Simulation summary

TaV3SiTe4 (Ama2), (011) face, slab: large | RPBE | E_ads of CO (RPBE): -0.01 eV
zircon GdVO4, (100) face | RPBE | E_ads of CO (RPBE): -0.16 eV | E_ads of H2O (RPBE): -0.50 eV | difference in adsorption energies ΔΔE_ads(CO − H2O) at the RPBE level: 0.35 eV